Computed values

| formula | space group | functional | result |
|---|---|---|---|
| zinc-blende InAs | F-43m | HSEsol | cell volume 221.3 Å³; number of atoms in the cell 8; volume per atom 27.66 Å³ |
| Sc₅RbTe₈ | C2/m | PET-OMat-S (machine-learned potential) | volume of the conventional unit cell 906.7 Å³; number of formula units Z 2 |